monoclinic Bi1 Fe1 Sc4 [C2/c, No. 15]
functional: r2SCAN
magnetic moment: 0.14 μB/atom

tetragonal Cs4 Se4 U1 [I-42m, No. 121]
functional: r²SCAN+rVV10
magnetisation: 0.059 T

body-centered tetragonal In(110) on a δ-Ni2Si(001) substrate, fit 3
functional: r²SCAN+rVV10
work of separation: 2.40 J/m²
shortest distance across: 2.53 Å
contact potential: -0.652 eV

tetragonal V1 Zn3 [P4/mmm, No. 123], (001) facet, outermost layer 2 Zn, subsurface VZn
functional: r2SCAN
work function: 3.84 eV

rhombohedral Mn5 S1 Se3 Te1 [R3m, No. 160]
functional: SevenNet-l3i5 (machine-learned potential)
remark: not the ground state
volume: 26.4 Å³/atom

BiNiSbO6 [P42nm]
functional: r²SCAN+U
Neel temperature: 2.8 K
mean field temperature: 33 K
Curie Weiss temperature: -25 K

cubic Hg1 Mg3 S4 [P-43m, No. 215], Hg vacancy
functional: r²SCAN with HSE06 band edges
remark: further charges may be stable
unpaired electrons (charge +3): 1
unpaired electrons (charge +2): 0.00
unpaired electrons (charge -1): 1
unpaired electrons (charge -2): 0.00

orthorhombic strontium lutetium oxide [Pnma, No. 62], at a temperature of 300 K
functional: r2SCAN
lattice thermal conductivity: 6.1 W/(m K)
isotopically pure lattice thermal conductivity: 6.1 W/(m K)
lattice thermal conductivity in 100 nm grains: 4.2 W/(m K)
lattice thermal diffusivity: 2.4 mm²/s
isochoric heat capacity: 2.49 MJ/(m³ K)
heat capacity weighted anharmonic linewidth percent of frequency: 2.2

Eu2ClF3 [P-4m2]
functional: r2SCAN
volume: 19.2 Å³/atom

tetragonal Ge2 Pd1 Rh1 Sr1 [I-4m2, No. 119]
functional: r2SCAN
field gradient Vzz (Sr): -2.91 ×10²¹ V/m²
field gradient's asymmetry (Sr): 0.00
quadrupole coupling size (Sr): 21.4 MHz
highest NQR line (Sr): 3.57 MHz
field gradient Vzz (Rh): -3.87 ×10²¹ V/m²
field gradient's asymmetry (Rh): 0.00

orthorhombic Mg5 O3 [Immm, No. 71]
functional: r2SCAN
magnetic moment: 0.00 μB/atom

monoclinic Au1 Ba1 H2 [P2_1/c, No. 14]
functional: HSE06
theoretical band gap: 1.69 eV